Simulation summary

| Compound | Space group | Functional | Energy above the hull (EAH) [meV atom⁻¹] | E_coh [eV atom⁻¹] | Density of states at the Fermi level [per eV per atom] | Bare electronic specific heat coefficient γ [mJ/(mol K²)] | Crystal density [g/cm3] |
|---|---|---|---|---|---|---|---|
| Ti4Mo3Pd | Pmmm | r2SCAN meta-GGA | 53 | 5.19 | 1.05 | 19.84 | 7.79 |
| ScInAl2 | P4/mmm | r2SCAN meta-GGA | 55 | 3.80 | 0.33 | 3.08 | 4.72 |